DFT results

r²SCAN run on CrGa2Sb2 [Ibam] finished: volume of the unit cell (20 atoms) = 413.8 Å³
rigid-ion Morse (force field) run on BaSrO2 [P4/mmm] finished: volume of the unit cell = 76.11 Å³, number of atoms in the cell = 4
r²SCAN+rVV10 run on AuSn2Bi [R3m] finished: volume of the unit cell (hexagonal axes) = 322.7 Å³, number of formula units Z = 3
r²SCAN run on Ba₅Zn₂Al₃Pb [P6̄m2] finished: volume of the unit cell = 357.2 Å³, number of formula units Z = 1
r²SCAN+rVV10 run on MgCd₃Sb₈Si₂Br₁₆ [P3̄m1] finished: volume of the unit cell = 1967 Å³, number of formula units Z = 2
GGA-PBEsol run on La₂CeIr₉ [R3m] finished: volume of the unit cell (hexagonal axes) = 643.5 Å³, number of atoms in the cell = 36, volume per atom = 17.88 Å³
PET-MAD-S 1.6 (machine-learned potential) run on Au₂CuSn [P4mm] finished: volume of the unit cell = 71.50 Å³, number of formula units Z = 1, volume per atom = 17.87 Å³
rev-vdW-DF2 run on Ti3S3Se2Te [P3m1] finished: volume of the unit cell (Z = 1) = 191.3 Å³, volume per atom = 21.25 Å³
GGA-PBEsol run on MnGa2S2Se2 [P1] finished: volume of the unit cell = 157.9 Å³, number of formula units Z = 1, volume per atom = 22.55 Å³
PET-MAD-S 1.6 (machine-learned potential) run on Sr₂AuZn [P2₁/m] finished: volume of the unit cell (8 atoms) = 241.4 Å³
PET-OMat-S (machine-learned potential) run on Li2AuBi [Fm-3m] finished: volume of the unit cell (16 atoms) = 299.6 Å³
r²SCAN run on Ca₂Ga₂In [Immm] finished: volume of the unit cell (10 atoms) = 248.7 Å³